NbW4S8Se2 (Cm); r²SCAN+rVV10; volume of the conventional unit cell (Z = 2) 564.0 Å³
CaFeV(P₂O₇)₂ (P1); r²SCAN+U; volume of the conventional unit cell 263.6 Å³; number of atoms in the cell 21
CsSrBr₃ (Pnma); HSE06; volume of the conventional unit cell 808.4 Å³; number of formula units Z 4; volume per atom 40.42 Å³
MgCd₄S₃TeSe (Pm); PBEsol; volume of the conventional unit cell (20 atoms) 533.8 Å³